First-principles data

## Ti3Rh [#63]
DFT (r2SCAN) results
unit cell volume: 249.9 Å³
number of formula units Z: 4
volume per atom: 15.62 Å³

## ZrIn3 [I4/mmm]
MS2 results
unit cell volume: 175.3 Å³
number of formula units Z: 2

## ordered Cd0.2Hg0.8Te [#160]
Stillinger-Weber (force field) results
unit cell volume (hexagonal axes, 30 atoms): 1013 Å³

## Ti3Nb3C2 [#25]
DFT (r2SCAN) results
unit cell volume (8 atoms): 118.4 Å³

## BeZnCdTe3 [#9]
DFT (r2SCAN) results
unit cell volume: 682.0 Å³
number of formula units Z: 4
volume per atom: 28.42 Å³

## Rb2LaS2 [#166]
r2SCAN+rVV10 results
unit cell volume (hexagonal axes): 580.8 Å³
number of atoms in the cell: 15
volume per atom: 38.72 Å³

## Cd2SiGePAs3 [P1]
vdW-DF-C09 results
unit cell volume: 191.4 Å³
number of atoms in the cell: 8

## YVIr2Al [#119]
r2SCAN+rVV10 results
unit cell volume (Z = 2): 176.6 Å³

## LaBiFe2O6 [R32]
DFT (r2SCAN) results
unit cell volume (hexagonal axes, 30 atoms): 363.5 Å³

## ordered Sr0.5Ca0.5SO4 [#148]
DFT (r2SCAN) results
unit cell volume (hexagonal axes, 36 atoms): 462.7 Å³

## Mg3Mn3Se4Te2 [#156]
DFT (PBEsol) results
remark: not the ground state
unit cell volume (12 atoms): 327.6 Å³

## Ni4InSn2Sb [I4/mmm]
DFT (PBEsol) results
unit cell volume: 277.7 Å³
number of atoms in the cell: 16